cubic Bi₁₂TiO₂₀ (I23) was studied in G0W0 from r2SCAN (with r2SCAN's spin-orbit coupling added), where its computed minimum direct band gap (G0W0+SOC) equals 3.79 eV and its computed offset of the smallest direct gap above the band gap in G0W0 with SOC equals 0.27 eV.